Computed values

Task: estimate the r2SCAN+rVV10 and r2SCAN result for SeS$_2$ (C2) (remark: signs depend on the cell's orientation).
Answer: e$_{34}$ 0.12 C/m2 and e$_{36}$ 0.00 C/m2

Task: estimate the DFT-r2SCAN result for Y$_2$P$_4$O$_{13}$ (C222$_1$) (remark: signs depend on the cell's orientation).
Answer: e$_{14}$ 0.00 C/m2, e$_{25}$ 0.00 C/m2 and e$_{36}$ 0.00 C/m2